bixbyite In2O3 (space group Ia-3, no. 206), nearest-neighbor v_In–Ti_In pair
functional: HSE06 hybrid DFT
M_tot (q = -2): 0 μB

tetragonal Ga2Fe6N (space group P4/mmm, no. 123)
functional: HSE06 hybrid DFT
theoretical energy gap: 0.00 eV

tetragonal NbTi2 (space group I4/mmm, no. 139)
functional: r2SCAN + spin-orbit coupling
MAE/V: -0.24 MJ/m³
MCA energy: -0.040 meV per magnetic atom

KPuO2(AsO4) (space group P-1)
functional: r2SCAN meta-GGA
formation energy per atom: -2.19 eV per atom

cubic EuLiFr2Cl6 (space group Fm-3m, no. 225)
functional: r2SCAN+rVV10
energy above the convex hull: 0.0 meV/atom
density: 4.65 g/cm^3
DFT+SOC formation energy: -2.355 eV per atom

cubic RhSbTe (space group P2_13, no. 198)
functional: r2SCAN meta-GGA
remark: signs depend on the cell's orientation
second harmonic generation (SHG) coefficient d14: -61.9 pm/V

tetragonal Ga2GeSe (space group I-42d, no. 122)
functional: r2SCAN meta-GGA
formation energy per atom: -0.35 eV per atom

tetragonal Fe2Ba3O6 (space group I4/mmm, no. 139)
functional: r2SCAN+U
me* in the ab plane: 1.0 m₀
electron effective mass me* along the c direction: 1.8 m₀

tetragonal OsMnEuP2 (space group I-4m2, no. 119)
functional: r2SCAN meta-GGA
maximum ρλ over the transport axes: 41.0 ×10⁻¹⁶ Ω m²

monoclinic ErCuTe2O6Br (space group P2_1/c, no. 14)
functional: r2SCAN+U
occupation n_5d per Er atom: 1.1
occupied Er 5d band center relative to the valence band maximum: -3.75 eV
occupation n_3d per Cu atom: 9.2
occupied Cu 3d band center relative to the valence band maximum: -3.65 eV
occupation n_5s per Te atom: 1.4
occupied Te 5s band center relative to the valence band maximum: -8.58 eV

MgRu2Al3 (space group P4/mmm), 99Ru Mössbauer spectrum
functional: r2SCAN meta-GGA
isomer shift (IS) at the Ru site relative to Ru metal: -0.43 mm/s
electric quadrupole interaction parameter eQV_zz for ruthenium: 0.02 mm/s
Ru-site Vzz: 0.30 ×10²¹ V/m²
ηQ(Ru): 0.00

Na-ordered γ-Co2NaO4
functional: r2SCAN+U shifted to the HSE06 gap
theoretical onset–gap separation (E_onset − E_gap): 0.07 eV
E_onset (direct absorption, α = 10/μm): 2.86 eV
direct optical absorption coefficient α at λ = 589 nm: 0.00 per μm
ideal PCE at 0.5 μm absorber thickness (direct transitions only): 14.1 %